First-principles data

With r2SCAN+rVV10 with HSE06 band edges, we obtain for cubic AgBr(100)/cubic InSb(100) a VBO (AgBr − InSb) of -1.44 eV and a CBO (AgBr − InSb) of 0.42 eV. Calculations on La4PtO7 [C2/m] with r2SCAN yield an electron occupation of the 5d subshell per lanthanum atom of 1.2, a normalized first moment of the occupied La 5d projected density of states about the VBM of -3.05 eV, an electron occupation of the 4f subshell per lanthanum atom of 0.2, a normalized first moment of the occupied La 4f projected density of states about the VBM of -2.17 eV, an electron occupation of the 5d subshell per platinum atom of 8.2 and a normalized first moment of the occupied Pt 5d projected density of states about the VBM of -2.81 eV. Calculations on Ca3Er2PuN6 [C2/m] with r2SCAN yield a density-of-states mass of conduction electrons of 6.3 m_e, a CB effective density of states at 300 K of 4e+20 cm^-3, an energy separation to the next conduction band of the same spin of 0.00 eV, an opposite-spin CB edge relative to the overall CB minimum of 0.70 eV, a m_h* of 1.3 m_e and a density-of-states mass m_d* for holes of 1.3 m_e. Calculations on Sc2NiPdC [P4/mmm] with r2SCAN yield an electron occupation of the 3d subshell per scandium atom of 1.8, a normalized first moment of the occupied Sc 3d projected density of states about E_F of -2.48 eV, an electron occupation of the 3d subshell per nickel atom of 8.6, a normalized first moment of the occupied Ni 3d projected density of states about E_F of -2.52 eV, an electron occupation of the 4d subshell per palladium atom of 9.4 and a normalized first moment of the occupied Pd 4d projected density of states about E_F of -3.17 eV. Calculations on Rh2CuSn [Fm-3m] (on the lattice of Rh2CuGe) with HSE06 yield a DOS near E_F (about ±0.2 eV) of 0.259 states/eV per atom and an average band velocity magnitude at E_F of 7.695 10⁵ m/s. With HSE06 + spin-orbit coupling, we obtain for CB electrons in pyrochlore Pt2In2O7 a Seebeck coefficient S at T = 600 K and doping concentration 1e+18 cm⁻³ of -501 μV/K, a Seebeck coefficient S at T = 600 K and doping concentration 1e+19 cm⁻³ of -308 μV/K and a Seebeck coefficient S at T = 600 K and doping concentration 1e+20 cm⁻³ of -158 μV/K. With r2SCAN, we obtain for BaGa3Al [I4mm] a C11 of 84.7 GPa, a C12 of 31.4 GPa, a C13 of 39.4 GPa, a C33 of 96.2 GPa, a C44 of 44.5 GPa and a C66 of 38.6 GPa. With r2SCAN, we obtain for PdPt6Zn [P4/mmm] an absorptive part of the interband relative permittivity at 3 eV of 11 and an absorptive part of the interband relative permittivity at 5 eV of 4.6.